cubic aluminum arsenide
functional: PET-OMAD-S (machine-learned potential)
volume of the conventional unit cell: 183.2 Å³
number of atoms in the cell: 8
volume per atom: 22.90 Å³

ordered W0.8Mo0.2N (#187)
functional: PBE
unit cell volume: 102.8 Å³
number of atoms in the cell: 10
volume per atom: 10.28 Å³

Al2BP3 (#44)
functional: r²SCAN
volume of the conventional unit cell: 207.4 Å³
number of atoms in the cell: 12

Co3Si2Zn (#123)
functional: r²SCAN
cell volume (Z = 1): 64.62 Å³

ZrMoCN (R3m)
functional: LAK
volume of the conventional unit cell (hexagonal axes, Z = 3): 139.5 Å³

fluorite CdF2 (Fm-3m)
functional: PET-MAD-S 1.6 (machine-learned potential)
volume of the conventional unit cell: 155.9 Å³
number of atoms in the cell: 12
volume per atom: 13.00 Å³

SrPb(TeO3)2 (Pm)
functional: rev-vdW-DF2
cell volume: 168.2 Å³
number of formula units Z: 1

Mg5Se3 (#139)
functional: r²SCAN+rVV10
unit cell volume: 349.6 Å³
number of formula units Z: 2

NiPV (#62)
functional: LDA
volume of the unit cell (12 atoms): 132.4 Å³

strontium hexaboride (#221)
functional: r²SCAN+D3
volume of the unit cell: 72.73 Å³
number of atoms in the cell: 7
volume per atom: 10.39 Å³

germanium oxide (#162)
functional: rev-vdW-DF2
volume of the conventional unit cell: 199.4 Å³
number of formula units Z: 4
volume per atom: 16.62 Å³

HfMn2V (#225)
functional: MACE-MPA-0 (machine-learned potential)
cell volume (Z = 4): 219.1 Å³

CdMgSe2 (#156)
functional: PBEsol
conventional cell volume: 217.6 Å³
number of formula units Z: 2

HfPt6Sn (R-3m)
functional: r²SCAN
unit cell volume (hexagonal axes): 778.1 Å³
number of atoms in the cell: 48

GaMn2NRu (#123)
functional: PBEsol
unit cell volume: 55.79 Å³
number of formula units Z: 1

CdITe (#12)
functional: r²SCAN+rVV10
conventional cell volume (Z = 4): 443.5 Å³
volume per atom: 36.96 Å³

tungsten telluride (#166)
functional: r²SCAN+rVV10
volume of the unit cell (hexagonal axes): 469.3 Å³
number of formula units Z: 6

Ge2Hg3Ni8Zn3 (#38)
functional: r²SCAN
unit cell volume: 426.5 Å³
number of formula units Z: 2

Ta2NbPt (Fm-3m)
functional: SevenNet-0 (machine-learned potential)
unit cell volume (16 atoms): 277.2 Å³
volume per atom: 17.32 Å³

tetragonal lanthanum dicarbide (#139)
functional: LDA
conventional cell volume (6 atoms): 97.35 Å³

ScIn5O4 (P4/nmm)
functional: r²SCAN
unit-cell volume (Z = 4): 787.2 Å³
volume per atom: 19.68 Å³

Nb3Te8V (#187)
functional: HSE06+D3(BJ)
cell volume: 290.4 Å³
number of formula units Z: 1
volume per atom: 24.20 Å³

CsMnN2 (#227)
functional: r²SCAN
volume of the conventional unit cell (Z = 8): 522.6 Å³
volume per atom: 16.33 Å³

r-BN (R3m)
functional: LDA
unit cell volume (hexagonal axes, Z = 3): 51.65 Å³